{"compound": "InAuSc", "space_group": "P-62c, No. 190", "method": "r2SCAN", "V/N [A^3/atom]": 20.4}